Calculated properties

When Fe₉Ti₇O₂₄ [P1] is calculated with HSE06, the computed least direct gap is 1.73 eV.

We ran Boltzmann equation in PET-MAD, on a structure that the potential relaxed and DFT didn't on CdIn₂GeP₄ [I4̄] (temperature: 300) and found that its mean lattice thermal conductivity at 300 K by the Boltzmann equation in a learned potential is 19.31 W/(m K), its lattice thermal conductivity in its best direction at 300 K by the Boltzmann equation in a learned potential is 20.22 W/(m K), its lattice thermal conductivity in its worst direction at 300 K by the Boltzmann equation in a learned potential is 17.48 W/(m K), its ratio of the best direction's lattice thermal conductivity to the worst's at 300 K by the Boltzmann equation in a learned potential is 1.16, its mean lattice thermal conductivity with one isotope of each element at 300 K by the Boltzmann equation in a learned potential is 20.08 W/(m K) and its mean width of the phonons, as a share of their frequency, at 300 K by the Boltzmann equation in a learned potential is 0.42 %.

We ran r2SCAN shifted to the HSE06 gap on K₂CdBe₂S₄ [C2/m] and found that its onset of direct absorption at 1 per μm is 4.10 eV, its computed onset above band gap is 0.73 eV, its onset of direct absorption at 10 per μm is 4.70 eV, its direct absorption at 589 nm is 0.00 per μm and its efficiency of an ideal solar cell 0.5 μm thick by direct absorption is 0.4 %.

We ran r²SCAN on MgPt2In [Pmm2] and found that its permittivity at 633 nm (ε1) is -8.6 and its permittivity at 633 nm (ε2) is 14.

We ran r2SCAN shifted to the HSE06 gap on NaIrPbH₆ [F4̄3m] and found that its onset of direct absorption at 10 per μm is 4.47 eV, its direct absorption at 589 nm is 0.00 per μm and its efficiency of an ideal solar cell 0.5 μm thick by direct absorption is 3.7 %.

We ran r²SCAN on Sc4InSbN2 [P-6m2] and found that its colour CIELAB (L*) is 79, its colour CIELAB (a*) is 3, its colour CIELAB (b*) is 15 and its colour CIELAB (C*) is 15.

We ran r²SCAN on Cs₂Cd(SeO₃)₂ [R3̄m] and found that its mean Bader charge (Cs) is 0.88 e, its mean Bader charge (Cd) is 1.37 e, its mean Bader charge (Se) is 1.96 e and its mean Bader charge (O) is -1.17 e.

We ran r²SCAN on the (101̄0) surface of Ni₂Si₃ [P6₃/mmc] (half a plane of Si termination above NiSi) and found that its tensile surface stress averaged over directions is -1.2 N/m.